First-principles data

Calculations on Ru3Ir (space group P63/mmc) with r²SCAN yield a volume of the conventional unit cell of 109.2 Å³ and a number of atoms in the cell of 8.
With r²SCAN, we obtain for Mn2Co4Sn2C (space group I4/mmm, tetragonal) a volume of the conventional unit cell of 226.1 Å³ and a number of formula units Z of 2.
Calculations on PtPbAsO6 (space group P312, trigonal) with HSE03 yield a volume of the conventional unit cell (9 atoms) of 110.9 Å³.
With PET-OMat-S+D3(BJ) (machine-learned potential), we obtain for NaTaI6 (space group C2/m, monoclinic) a volume of the conventional unit cell of 605.6 Å³ and a number of atoms in the cell of 16.
With GGA-PBEsol, we obtain for MgCu2SnTe4 (space group I-42m, tetragonal) a volume of the conventional unit cell of 469.7 Å³ and a number of atoms in the cell of 16.
With GGA-PBE, we obtain for SnSi3Ge4 (space group P-43m, cubic) a volume of the conventional unit cell of 191.3 Å³, a number of formula units Z of 1 and a volume per atom of 23.91 Å³.
Calculations on InGa3AsBi3 (space group Amm2) with DFT-LDA yield a volume of the conventional unit cell of 474.9 Å³ and a number of atoms in the cell of 16.
Calculations on Rh6Zn5B (space group Immm) with r²SCAN yield a volume of the conventional unit cell of 305.3 Å³ and a number of formula units Z of 2.
Calculations on Sr2Lu2O5 (space group P2_1/m, monoclinic) with r²SCAN yield a volume of the conventional unit cell (Z = 4) of 537.1 Å³.
Calculations on MnRuZn4 (space group P4/mmm) with HSE (remark: doubtful: the cell isn't fully relaxed) yield a volume of the conventional unit cell of 87.87 Å³, a number of atoms in the cell of 6 and a volume per atom of 14.65 Å³.
With HSE, we obtain for Zn2Cd3S3Te2 (space group R3m) a volume of the conventional unit cell (hexagonal axes) of 805.6 Å³, a number of atoms in the cell of 30 and a volume per atom of 26.85 Å³.
With r²SCAN, we obtain for half-Heusler LiCdP (space group F-43m) a volume of the conventional unit cell (12 atoms) of 226.1 Å³ and a volume per atom of 18.84 Å³.
Calculations on VIr8 (space group I4/mmm, tetragonal) with GGA-PBE yield a volume of the conventional unit cell of 257.8 Å³, a number of atoms in the cell of 18 and a volume per atom of 14.32 Å³.
Calculations on B2NAs (space group Amm2) with PBE+D3(BJ) yield a volume of the conventional unit cell (Z = 2) of 101.6 Å³ and a volume per atom of 12.70 Å³.
Calculations on La3Fe6SiGe2 (space group C2/m, monoclinic) with PET-OMat-S (machine-learned potential) yield a volume of the conventional unit cell of 455.7 Å³, a number of formula units Z of 2 and a volume per atom of 18.99 Å³.
With r²SCAN, we obtain for B-Ta2O5 a volume of the conventional unit cell (Z = 4) of 336.9 Å³ and a volume per atom of 12.03 Å³.
With GGA-PBEsol, we obtain for RbNbF3 (space group Pm-3m) (remark: doubtful: the cells may be in different spin or electronic states, so their differences needn't come from the stated change) a volume of the conventional unit cell (5 atoms) of 78.74 Å³ and a volume per atom of 15.75 Å³.
Calculations on La2InGe (space group P4/mmm) with r2SCAN+D3(BJ) yield a volume of the conventional unit cell (Z = 1) of 111.1 Å³.
Calculations on NbZn (space group P21/m) with AM05 yield a volume of the conventional unit cell (Z = 2) of 62.74 Å³ and a volume per atom of 15.69 Å³.
With GGA-PBEsol, we obtain for TlIn4I5 (space group R-3m, rhombohedral) a volume of the conventional unit cell (hexagonal axes) of 1190 Å³, a number of formula units Z of 3 and a volume per atom of 39.65 Å³.
With PET-MAD-S 1.6 (machine-learned potential), we obtain for AuAgCl6 (space group R-3, rhombohedral) a volume of the conventional unit cell (hexagonal axes, 24 atoms) of 582.4 Å³.
With r²SCAN, we obtain for Cs3KF4 (space group R3m, rhombohedral) a volume of the conventional unit cell (hexagonal axes, 24 atoms) of 618.5 Å³.
Calculations on cubic SrRuO3 with MACE-MPA-0 (machine-learned potential) yield a volume of the conventional unit cell of 63.10 Å³ and a number of formula units Z of 1.
Calculations on Ba8Mg3RuW4O24 (space group Pm-3m) with r2SCAN+U yield a volume of the conventional unit cell (Z = 1) of 532.0 Å³ and a volume per atom of 13.30 Å³.